First-principles data

formula  symmetry  functional  remark  result
tetragonal MoCrRh6 intermetallic  P4/mmm, #123  DFT (r2SCAN)  -  cell volume V (Z = 1) 110.6 Å³
tetragonal potassium tetrafluoroargentate(III)  I4/mcm, #140  r²SCANh  -  cell volume V 391.9 Å³; number of atoms in the cell 24
hexagonal Ni2TiSn intermetallic  P63/mmc, #194  DFT (r2SCAN)  -  cell volume V 116.3 Å³; number of formula units Z 2
rhombohedral CaTl2As2 (calcium thallium arsenide)  R-3m, #166  r²SCAN+rVV10  -  cell volume V (hexagonal axes, Z = 3) 419.4 Å³; volume per atom 27.96 Å³
tetragonal MgAu2Sn intermetallic  P4/mmm, #123  rSCAN  -  cell volume V 77.32 Å³; number of atoms in the cell 4
orthorhombic La3Y3Zn3Mg2Al  Imm2, #44  HSEsol  -  cell volume V 618.6 Å³; number of atoms in the cell 24
monoclinic MnCr2CoB2 (manganese chromium cobalt boride)  Cm, #8  DFT (PBEsol)  -  cell volume V 104.6 Å³; number of formula units Z 2
tetragonal Mn5FeCo2As2 (manganese iron cobalt arsenide)  P42/mmc, #131  DFT (r2SCAN)  -  cell volume V (20 atoms) 276.8 Å³; volume per atom 13.84 Å³
hexagonal Rh3Sn2Bi intermetallic  P-62m, #189  DFT (r2SCAN)  -  cell volume V (Z = 2) 238.4 Å³
Cr3NiIr4  I4/mmm  DFT (r2SCAN)  -  cell volume V (Z = 2) 212.0 Å³; volume per atom 13.25 Å³
Ba4Au3  P-1  DFT (PBEsol)  doubtful: it relaxed to a cell whose proportions differ from the given one's by over 8%  cell volume V 278.4 Å³; number of atoms in the cell 7
tetragonal CsRbIrCl4Br2  I-4m2, #119  DFT (PBEsol)  -  cell volume V (Z = 2) 521.7 Å³
rhombohedral Li6MoO6 (lithium molybdenum oxide)  R-3, #148  B1WC  -  cell volume V (hexagonal axes) 356.6 Å³; number of atoms in the cell 39; volume per atom 9.143 Å³
tetragonal K2TaNbO6 (potassium tantalum niobium oxide)  P4/mmm, #123  DFT (PBEsol)  -  cell volume V 126.9 Å³; number of formula units Z 1; volume per atom 12.69 Å³
orthorhombic CaAu2Al intermetallic  Cmcm, #63  DFT (r2SCAN)  -  cell volume V (16 atoms) 333.2 Å³
GeSb2Se4  R-3m  rVV10  -  cell volume V (hexagonal axes, Z = 3) 565.6 Å³